First-principles data

Compound  Space group  Case  Functional  Result
TaNb3As4Se4  C2, No. 5  at 5 GPa  r2SCAN meta-GGA  maximum distance from Nb to its first-shell neighbors 2.971 Å; volume change -3.821 %
NbSi2  Cmcm, No. 63  -  r2SCAN meta-GGA  maximum distance from Nb to its first-shell neighbors 2.969 Å